{"compound": "Li2ZrS3", "space_group": "No. 11", "method": "GGA-PBE", "cell volume V (Z = 2) [Å³]": 219.0, "volume per atom [Å³]": 18.25}
{"compound": "CoPdO4", "space_group": "No. 13", "method": "r2SCAN+U", "conventional cell volume [Å³]": 113.0, "number of atoms in the cell": 12, "volume per atom [Å³]": 9.420}
{"compound": "CsInBr2", "space_group": "No. 15", "method": "MACE-MPA-0 (machine-learned potential)", "remark": "doubtful: it relaxed to a cell whose proportions differ from the given one's by over 8%", "cell volume V (Z = 4) [Å³]": 750.1, "volume per atom [Å³]": 46.88}
{"compound": "Hf6IrGa2", "space_group": "P-62m", "method": "r²SCAN", "unit cell volume [Å³]": 177.9, "number of atoms in the cell": 9, "volume per atom [Å³]": 19.77}
{"compound": "NaSbSeTe", "space_group": "R3m", "method": "GGA-PBEsol", "volume of the unit cell (hexagonal axes) [Å³]": 336.3, "number of atoms in the cell": 12, "volume per atom [Å³]": 28.02}
{"compound": "RbSr2Ca3", "space_group": "No. 123", "method": "r²SCAN", "cell volume V (Z = 1) [Å³]": 321.1, "volume per atom [Å³]": 53.52}
{"compound": "Li3TiV2O6", "space_group": "No. 2", "method": "r2SCAN+U", "unit cell volume (Z = 1) [Å³]": 108.4}
{"compound": "MgAuBi", "space_group": "No. 194", "method": "LDA", "volume of the unit cell [Å³]": 131.0, "number of atoms in the cell": 6}
{"compound": "CuPd6AuSn4", "space_group": "P-3m1", "method": "r²SCAN", "cell volume (12 atoms) [Å³]": 202.5}
{"compound": "Ca3Ag2Zn", "space_group": "No. 65", "method": "r²SCAN", "cell volume (12 atoms) [Å³]": 297.7}
{"compound": "Ni4Ag", "space_group": "Immm", "method": "EAM (force field)", "unit-cell volume [Å³]": 125.7, "number of formula units Z": 2}
{"compound": "C8H7BrO2Ru", "space_group": "No. 2", "method": "r2SCAN+rVV10", "conventional cell volume (38 atoms) [Å³]": 442.7, "volume per atom [Å³]": 11.65}
{"compound": "Zn2Co2N", "space_group": "No. 123", "method": "GGA-PBEsol", "conventional cell volume (Z = 1) [Å³]": 54.12, "volume per atom [Å³]": 10.82}
{"compound": "EuMoO4", "space_group": "No. 88", "method": "GGA-PBE", "cell volume [Å³]": 343.2, "number of atoms in the cell": 24, "volume per atom [Å³]": 14.30}
{"compound": "MgMnPd6", "space_group": "No. 107", "method": "PET-OMat-S (machine-learned potential)", "cell volume [Å³]": 246.0, "number of atoms in the cell": 16}
{"compound": "SnNi5", "space_group": "No. 189", "method": "PET-OMat-S (machine-learned potential)", "volume of the conventional unit cell (6 atoms) [Å³]": 73.25}
{"compound": "Sr2Cu2Ga", "space_group": "No. 71", "method": "GGA-PBEsol", "volume of the unit cell [Å³]": 229.5, "number of atoms in the cell": 10}
{"compound": "NbTa3", "space_group": "No. 65", "method": "GGA-PBEsol", "cell volume V [Å³]": 141.2, "number of formula units Z": 2, "volume per atom [Å³]": 17.65}
{"compound": "LaB3O6", "space_group": "No. 5", "method": "GGA-PBE", "conventional cell volume [Å³]": 240.7, "number of formula units Z": 2, "volume per atom [Å³]": 12.04}
{"compound": "Au8SeF6", "space_group": "No. 148", "method": "GGA-PBEsol", "conventional cell volume (hexagonal axes, Z = 3) [Å³]": 697.0}
{"compound": "Y2Ge", "space_group": "No. 62", "method": "r2SCAN+rVV10", "unit cell volume (12 atoms) [Å³]": 308.3}
{"compound": "SiHCl3", "space_group": "No. 62", "method": "r2SCAN+D4", "volume of the unit cell (Z = 4) [Å³]": 507.4}
{"compound": "zinc-blende AlP", "space_group": "F-43m", "method": "TPSS", "unit cell volume [Å³]": 165.5, "number of formula units Z": 4, "volume per atom [Å³]": 20.69}
{"compound": "K5NaS3", "space_group": "No. 189", "method": "LDA", "volume of the unit cell [Å³]": 268.2, "number of atoms in the cell": 9, "volume per atom [Å³]": 29.80}
{"compound": "Pt3Ni2CuAl6", "space_group": "Cmmm", "method": "vdW-DF-C09", "volume of the unit cell [Å³]": 325.1, "number of formula units Z": 2}
{"compound": "MgZr4N6", "space_group": "No. 15", "method": "r²SCAN", "unit cell volume (44 atoms) [Å³]": 565.0}
{"compound": "Mg3CdS4", "space_group": "P-43m", "method": "HSE", "unit cell volume [Å³]": 186.6, "number of formula units Z": 1}
{"compound": "BeBrF", "space_group": "No. 189", "method": "r2SCAN+rVV10", "unit cell volume (9 atoms) [Å³]": 170.7}
{"compound": "Na2HgSiS4", "space_group": "No. 121", "method": "AM05", "volume of the unit cell (16 atoms) [Å³]": 388.0}
{"compound": "NbN", "space_group": "Fm-3m", "method": "GGA-PBE", "cell volume [Å³]": 86.52, "number of formula units Z": 4}
{"compound": "TiNb2WP4", "space_group": "No. 25", "method": "OFR2", "volume of the unit cell (Z = 1) [Å³]": 121.7}
{"compound": "HfS", "space_group": "P63/mmc", "method": "PET-OMat-S (machine-learned potential)", "unit cell volume [Å³]": 67.77, "number of atoms in the cell": 4}